DFT results

r²SCAN predicts that CaZn4S5 [P3m1] has a net magnetic moment of 0.00 μB/formula unit.
r²SCAN predicts that BaRhZn2 [R-3m] has a net magnetic moment of 0.00 μB/formula unit.
r²SCAN predicts that Y2Sc [C2/m] has a net magnetic moment of 0.00 μB/formula unit.
r²SCAN predicts that La3Sb3V2O14 [P1] has a net magnetic moment of 0.09 μB/formula unit.
DFT-LDA gives TiCoGe [P-62m] a net magnetic moment of 0.00 μB/formula unit.
r²SCAN gives Th2C3 [I-43d] a net magnetic moment of 0.00 μB/formula unit.
r²SCAN+U gives Mg12Cd2Zn4Ni3O21 [P-3m1] (remark: the magnetic order is undecided) a net magnetic moment of 6.00 μB/formula unit.
HSE gives CuMnSI [I2_12_12_1] a net magnetic moment of 0.00 μB/formula unit.
DFT-LDA gives NbWFe2Ga4Ge4 [I-42m] (remark: not the ground state) a net magnetic moment of 3.07 μB/formula unit.
LDA (VWN) predicts that MnCr6Al6 [Immm] (remark: doubtful; another spin order may be lower) has a net magnetic moment of 3.50 μB/formula unit.
r²SCAN gives LaMnN2 [Pmmn] a net magnetic moment of 0.00 μB/formula unit.
r²SCAN predicts that Y2AsN [Pnma] has a net magnetic moment of 0.00 μB/formula unit.
r²SCAN gives CaMg7Pd [P312] a net magnetic moment of 0.00 μB/formula unit.
r²SCAN+rVV10 gives SrLa5Bi6 [C2/m] a net magnetic moment of 0.00 μB/formula unit.
GGA-PBEsol gives La2Al2B9 [I4/mmm] a net magnetic moment of 0.00 μB/formula unit.
r²SCAN+rVV10 gives Nd3Se2I5 [Pnma] (remark: 4f moments left out) a net magnetic moment of 0.00 μB/formula unit.